Within r2SCAN meta-GGA, tetragonal CrGaO6Pd (No. 102) is found to have a vibrational free energy at 50 K of 76 meV atom⁻¹, a vibrational free energy at 100 K of 75 meV atom⁻¹, a vibrational free energy at 200 K of 70 meV atom⁻¹, a vibrational free energy at 298 K of 57 meV atom⁻¹, a vibrational free energy at 600 K of -15 meV atom⁻¹ and a vibrational free energy at 1000 K of -165 meV atom⁻¹.

orthorhombic Ga2La3Sn3 (No. 63) was studied in r2SCAN meta-GGA, where its resistivity–mean free path product along the worst axis equals 36.9 ×10⁻¹⁶ Ω m².

Within r2SCAN meta-GGA, orthorhombic AgO4PdRh (No. 74) (at a temperature of 300 K) is found to have a lattice thermal conductivity along the a axis within a single 100 nm grain of 5.1 W/m·K, a phonon thermal conductivity in the b direction inside one 100 nm grain of 4.6 W/m·K and a grain-interior phonon thermal conductivity parallel to c at 100 nm grain size of 4.9 W/m·K.

Within r2SCAN meta-GGA, Hf2NiAl3 (P63/mmc) is found to have a bandgap calculated with spin–orbit coupling (SOC) of 0.00 eV.

AgBi(CO3)2 (C2/c) was studied in HSE06 hybrid DFT, where its computed bandgap equals 4.5 eV.

Within r2SCAN meta-GGA, tetragonal CrPd3Pt4 (No. 139) (remark: metallic, and in good metals electrons carry most of the heat) is found to have a ratio of bulk to shear moduli (K/G) of 3.02, a longitudinal elastic wave velocity (v_l) of 4.44 km s⁻¹, a transverse elastic wave velocity v_t of 2.13 km s⁻¹, an average sound velocity of 2.39 km s⁻¹, a Debye temperature of 289 K and a minimum phonon thermal conductivity of 0.80 W/m·K.

Within PET-OMAD-S (machine-learned potential), cubic AlO6Pb2Ta (No. 225) is found to have a mean atomic volume of 12 Å3/atom.

Within r2SCAN meta-GGA, rhombohedral Hf3N5RbTi (No. 160) is found to have a G-modulus of 107 GPa and a modulus of elasticity in tension of 268 GPa.

Ca2NiRuSn4 (Amm2) was studied in r2SCAN meta-GGA, where its principal component of the electric field gradient at the nickel site equals 3.01 ×10²¹ V/m², its quadrupole asymmetry parameter for nickel equals 0.59, its magnitude of C_Q(Ni) equals 11.8 MHz, its highest ν_NQR(Ni) equals 6.23 MHz, its principal component of the electric field gradient at the ruthenium site equals -3.92 ×10²¹ V/m² and its quadrupole asymmetry parameter for ruthenium equals 0.89.

orthorhombic CuFePt2 (No. 47) was studied in r2SCAN meta-GGA, where its mean atomic volume equals 14 Å3/atom.

B-O5V2 was studied in r2SCAN meta-GGA, where its elastic tensor component C46 equals 8.9 GPa.

Within HSE06 + spin-orbit coupling, rhombohedral Bi2Sr3 (No. 148) is found to have an intrinsic Seebeck coefficient at 300 K with DOS scattering of 14 μV K⁻¹, an intrinsic Seebeck coefficient at 600 K with DOS scattering of 19 μV K⁻¹ and an intrinsic Seebeck coefficient at 900 K with DOS scattering of 52 μV K⁻¹.